First-principles data

selenium(II) bromide (SeBr<sub>2</sub>) [No. 148]; r2SCAN+D4; unit cell volume (hexagonal axes, Z = 18) 1781 Å³
Ti<sub>2</sub>AlN MAX phase; PET-MAD-S 1.6 (machine-learned potential); unit cell volume 105.2 Å³; number of formula units Z 2
Zn<sub>3</sub>BeO<sub>4</sub> [No. 121]; HSE06; volume of the conventional unit cell (16 atoms) 166.1 Å³
RbCsAg<sub>3</sub>AuP<sub>2</sub> [No. 8]; r2SCAN+SOC; volume of the unit cell (16 atoms) 514.7 Å³
RbBaP [No. 194]; PBEsol; unit cell volume 188.1 Å³; number of atoms in the cell 6
AlIn<sub>3</sub>Ge<sub>2</sub>S<sub>2</sub> [No. 5]; HSE06; volume of the conventional unit cell 420.8 Å³; number of formula units Z 2; volume per atom 26.30 Å³
SiGe<sub>5</sub>Sb<sub>8</sub> [No. 9]; PET-MAD-S 1.6 (machine-learned potential); volume of the unit cell 1745 Å³; number of formula units Z 4
rock-salt carborundum; PBE+D4; unit-cell volume (Z = 4) 64.57 Å³
Pt<sub>2</sub>Se<sub>3</sub> [No. 166]; vdW-DF-cx; unit cell volume (hexagonal axes) 292.8 Å³; number of atoms in the cell 15
Ta<sub>3</sub>MoAu<sub>2</sub> [No. 38]; HSE06; volume of the unit cell (Z = 2) 205.8 Å³
Ni<sub>8</sub>Mg [No. 139]; MACE-MPA-0 (machine-learned potential); conventional cell volume 205.8 Å³; number of formula units Z 2
HoSmCo4P4 [P4/mmm]; PBE; unit cell volume 140.4 Å³; number of formula units Z 1
CaU<sub>2</sub>O<sub>6</sub> [No. 71]; r2SCAN; unit cell volume (18 atoms) 231.1 Å³
FeCu<sub>2</sub>Pt<sub>2</sub>Pd<sub>4</sub> [No. 44]; r2SCAN; cell volume V 254.3 Å³; number of formula units Z 2
Li3Sb [Fm-3m]; PBE; volume of the unit cell (Z = 4) 281.8 Å³; volume per atom 17.61 Å³
Ti3Ru2In3 [P-62m]; PBEsol; conventional cell volume (8 atoms) 137.6 Å³
cubic nickel diphosphide [No. 205]; PET-OMat-S (machine-learned potential); cell volume V 162.6 Å³; number of atoms in the cell 12
SrPdP [No. 109]; PBEsol; unit cell volume 252.4 Å³; number of atoms in the cell 12
Ge<sub>3</sub>Si<sub>3</sub>N<sub>8</sub> [No. 9]; PBEsol; cell volume 642.2 Å³; number of formula units Z 4; volume per atom 11.47 Å³
3R-WS2 [R3m]; r2SCAN+D3(BJ); cell volume V (hexagonal axes) 161.6 Å³; number of formula units Z 3; volume per atom 17.95 Å³
SrAu2Sn2 [I4/mmm]; r2SCAN; unit cell volume (10 atoms) 255.8 Å³; volume per atom 25.58 Å³
tin(IV) oxide (SnO<sub>2</sub>) [No. 87]; MACE-MPA-0 (machine-learned potential); unit-cell volume (24 atoms) 374.2 Å³; volume per atom 15.59 Å³
MgZn2O3 [P3m1]; r2SCAN; volume of the conventional unit cell 71.03 Å³; number of atoms in the cell 6
V<sub>3</sub>Cr<sub>2</sub> [No. 166]; BEEF-vdW; cell volume V (hexagonal axes) 189.0 Å³; number of atoms in the cell 15
RuCoPtSi6 [Cmcm]; MACE-MPA-0 (machine-learned potential); cell volume V (Z = 4) 533.0 Å³; volume per atom 14.80 Å³
NaLuTe2 [R-3m]; HSE06; volume of the unit cell (hexagonal axes) 370.2 Å³; number of atoms in the cell 12
Pd<sub>8</sub>Cu<sub>2</sub>In [No. 12]; PBEsol; volume of the unit cell (22 atoms) 317.2 Å³
Ag<sub>2</sub>HgZrS<sub>2</sub>TeSe [No. 1]; PBEsol; cell volume 211.6 Å³; number of atoms in the cell 8
Cu3Au2Al2 [C2/m]; r2SCAN; unit cell volume 197.3 Å³; number of formula units Z 2
NaYSSe [No. 160]; PBEsol; conventional cell volume (hexagonal axes) 281.8 Å³; number of atoms in the cell 12; volume per atom 23.48 Å³
SrTiO3 [P4mm]; revPBE+U; cell volume 62.96 Å³; number of formula units Z 1
Cs2RbI3 [Immm]; HSEsol; unit cell volume 645.1 Å³; number of formula units Z 2